| Formula | Symmetry | System | Functional | Remark | Result | experiment |
|---|---|---|---|---|---|---|
| C22H10N8PtS8 | P-1 | - | r2SCAN+rVV10 | - | formation energy 0.2 eV per atom | - |
| o-silicon diphosphide | Pbam, #55 | vacant phosphorus site, Wyckoff position 4g (0.17, 0.3, 0) | r2SCAN+rVV10 with HSE06 band edges | further charges may be stable | ZPL position for hole capture by a center of charge -1 1.12 eV; Franck–Condon shift for hole capture at charge -1 0.22 eV; average phonon energy ⟨ħω⟩ for hole trapping at a defect of charge -1 37 meV; lower limit on the Huang–Rhys factor for hole capture by a center of charge -1 5.8; classical barrier for nonradiative hole capture in charge state -1 0.94 eV; luminescence band maximum for radiative capture of a hole by the defect with charge -1 0.91 eV | - |
| Mo2NbTi6 | P-3m1, #164 | - | DFT-r2SCAN | - | mean atoms-in-molecules (AIM) basin volume for Ti 13.0 Å^3; mean atoms-in-molecules (AIM) basin volume for Nb 26.9 Å^3; mean atoms-in-molecules (AIM) basin volume for Mo 22.8 Å^3 | - |
| AmB3Eu4O10 | Cm, #8 | - | DFT-HSE06 | - | theoretical lowest direct bandgap 0.47 eV | - |
| Cr5B3(112) on top of LaNbO4(110) | - | - | r2SCAN+rVV10 | - | closest atomic contact across the interface 1.85 Å; potential step due to the interface dipole 2.35 eV | - |
| BLiN4Si2 | Pmn21, #31 | - | DFT-r2SCAN | - | formation energy -1.2 eV per atom | - |
| Al3Co3Cu | R3m, #160 | - | DFT-PBEsol | - | near-Fermi-level density of states (DOS, window half-width ≈ 0.2 eV) 0.727 states/eV per atom; spin polarization ratio near the Fermi energy -40.52 %; maximum local spin moment 1.745 μ_B | - |
| Au3Sb4Y3 | I-43d, #220 | gold on the yttrium site | r2SCAN with HSE06 band edges | further charges may be stable | (0/-1) thermodynamic transition level above the valence band edge 0.13 eV; (0/-1) thermodynamic transition level below the conduction band edge 0.84 eV; (-1/-2) thermodynamic transition level above the valence band edge 0.15 eV; (-1/-2) thermodynamic transition level below the conduction band edge 0.82 eV | - |
| AgAlSTe(110) slab | Cc, #9 | top layer Te, then Al, from the bulk band edges | DFT-HSE06 | - | conduction band minimum below the vacuum level 3.7 eV | - |
| Ti2NiIr | Fm-3m | (100) surface, ending in NiIr over 2 Ti and, on the other side, ending in 2 Ti over NiIr | DFT-r2SCAN | - | averaged surface energy E_surf 2.54 J/m^2; directionally averaged mean tensile surface stress f 2.0 N/m | - |
| ZnGa12Al6 | R-3 | - | DFT-r2SCAN | - | Zn 3d orbital occupancy per atom 9.9; occupied Zn 3d band center relative to the Fermi level -7.88 eV; Ga 4s orbital occupancy per atom 1.2; occupied Ga 4s band center relative to the Fermi level -5.98 eV; Ga 4p orbital occupancy per atom 2.0; occupied Ga 4p band center relative to the Fermi level -3.94 eV | - |
| BeAl2SiN4 | Pc | - | r2SCAN+rVV10 | - | total magnetic moment per atom 0.0 μB per atom | - |
| AgF4K3 | I4/mmm, #139 | - | DFT-r2SCAN | - | hole effective mass in the ab plane 3.2 m_0; mh* along c 16 m_0 | - |
| Be2Se3Zn | Cc, #9 | T = 600 K | DFT-r2SCAN | - | lattice contribution to the thermal conductivity along a within one grain of size 100 nm 4.8 W/(m·K); intragranular κ_lat along the b axis (grain size 100 nm) 4.2 W/(m·K); intragranular κ_lat along the c axis (grain size 100 nm) 5.0 W/(m·K) | - |
| calcium-ferrite-type CaGa2O4 | - | - | DFT-r2SCAN | - | lattice contribution to the thermal conductivity along a at 300 K (Boltzmann transport, r2SCAN functional) 6.68 W/(m·K); lattice contribution to the thermal conductivity along b at 300 K (Boltzmann transport, r2SCAN meta-GGA) 10.65 W/(m·K); c-axis κ_lat at 300 K from first-principles Boltzmann transport (r²SCAN) 6.21 W/(m·K); phonon mean free path at 50% cumulative lattice thermal conductivity at 300 K (BTE, r2SCAN) 24.8 nm; lattice contribution to the thermal conductivity at 300 K (directional average, single isotope per element, r2SCAN + BTE) 7.92 W/(m·K); four-phonon scattering rate of heat-carrying phonons normalized to their total rate at 300 K (Boltzmann equation, r2SCAN functional) 3.5 % | - |
| AgIn2AsTe2 | I-4m2 | electrons | HSE06 with spin–orbit coupling | - | Seebeck coefficient S at T = 900 K and doping concentration 1e+18 cm⁻³ -191 uV/K; Seebeck coefficient S at T = 900 K and doping concentration 1e+19 cm⁻³ -130 uV/K | - |
| Cd2MgSe4Zn | I-4, #82 | - | r2SCAN+rVV10 | without LO-TO splitting | maximum zone-center phonon frequency (no LO-TO splitting) 296 1/cm | - |
| La4PTe3 | R-3m, #166 | - | r2SCAN+rVV10 | - | optical dielectric constant (real part, 633 nm) 2.7; Im(ε) at 633 nm 2.5 | - |
| Sr2La2O5 | Cc | - | r2SCAN+U, at the ground state's structure | - | estimated energy of the trivalent cerium 5d state below the bottom of the conduction band 0.67 eV | - |
| BiPd6Ti | P4/mmm, #123 | - | DFT-r2SCAN | - | bulk modulus K 160 GPa | - |
| Ac2O6Tc | P21/c, #14 | - | DFT-r2SCAN | - | theoretical lowest direct bandgap 0.15 eV; bandgap calculated with spin–orbit coupling (SOC) 0.08 eV | - |
| CaCrNiP2 | I-4m2 | - | DFT-r2SCAN | - | bare plasma frequency ωpl 2.89 eV; square root of the mean-square Fermi velocity 4.67 ×10⁵ m/s; interconnect figure of merit ρλ 29.5 ×10⁻¹⁶ Ω m²; ħω_p,min 2.79 eV; maximum Drude plasma frequency 3.08 eV; best-axis ρλ 25.9 ×10⁻¹⁶ Ω m² | - |
| C14H28N12O10 | P-1, #2 | - | r2SCAN+rVV10 | - | C 2p orbital occupancy per atom 2.2; centroid of the occupied C 2p PDOS (E_VBM = 0) -5.43 eV; H 1s orbital occupancy per atom 0.5; centroid of the occupied H 1s PDOS (E_VBM = 0) -6.43 eV; O 2p orbital occupancy per atom 4.8; centroid of the occupied O 2p PDOS (E_VBM = 0) -3.21 eV | - |
| platinous sulfide | Fm-3m, #225 | - | DFT (LDA) | - | formation energy -0.1 eV per atom | PtS (cooperite, P42/mmc): formation enthalpy -81.6 kJ/mol |
| CoKNa2O4 | I-42m, #121 | - | r2SCAN+U | - | electron effective mass mn* (density of states) 13 m_0; effective density of states at the conduction band edge at 300 K 1.1e+21 per cm³; energy distance to the next-lowest conduction band with the same spin orientation 0.00 eV; hole mass 13 m_0; density-of-states mass md* for holes 21 m_0; effective valence band density of states (300 K) 2.3e+21 per cm³ | - |
| GeSc2Te4 | I-4m2, #119 | - | DFT-r2SCAN | - | theoretical band gap 0.5 eV | - |
| Ac2ClI2N | Ibam, #72 | - | r2SCAN+rVV10 shifted to the HSE06 gap | - | refractive index extrapolated to infinite wavelength 2.21; optical permittivity ε_opt 4.90; real refractive index (589 nm) 2.29; static electronic birefringence 0.041; double refraction for 589 nm light 0.047; Abbe number Vd 22 | - |
| dizinc pyrophosphate | C2, #5 | - | r2SCAN shifted to the HSE06 gap | - | refractive index extrapolated to infinite wavelength 1.55; optical permittivity ε_opt 2.42; real refractive index (589 nm) 1.57; static electronic birefringence 0.010; double refraction for 589 nm light 0.010; Abbe number Vd 70 | - |
| Cs2F12Ga3Na | R-3m, #166 | - | DFT-r2SCAN | - | conduction-band effective mass 0.54 m_0 | - |
| GeS5Sr4 | I4, #79 | - | r2SCAN+rVV10 | - | mean Bader charge on strontium atoms 1.52 e; mean Bader charge on germanium atoms 0.86 e; mean Bader charge on sulfur atoms -1.39 e | - |
| Ge4La3Sr3 | Amm2, #38 | - | DFT-r2SCAN | - | Sr 4d contribution to N(EF) in states per eV per Sr atom 0.14; La 5d contribution to N(EF) in states per eV per La atom 0.28; La 4f contribution to N(EF) in states per eV per La atom 0.023; Ge 4s contribution to N(EF) in states per eV per Ge atom 0.001; Ge 4p contribution to N(EF) in states per eV per Ge atom 0.12 | - |
| YAlO3(100) (orthorhombic perovskite structure)/Ir(111) interface | - | - | r2SCAN+rVV10 | this method failed a lab check: a work of adhesion's change between two substrates | work of interfacial separation per unit area 1.44 J/m^2; Wad (capped at 2γ_metal) 1.44 J/m^2; angle of contact 120 deg | - |